orthorhombic MnCr2SbO8 (Cmmm) was studied in r2SCAN+U, where its total spin moment per formula unit equals 2.00 μB.

Within rev-vdW-DF2, monoclinic TiVPtS6 (Cm) (remark: another spin order may be lower) is found to have a magnetic moment of 1.00 μB per formula unit.

BaLaCrTcO6 (F-43m) was studied in r²SCAN, where its net magnetic moment equals 0.00 μB/formula unit.

Within PBEsol+SOC, tetragonal MnRh2Sn (I4/mmm) is found to have a M_tot per f.u. of 0.00 μB.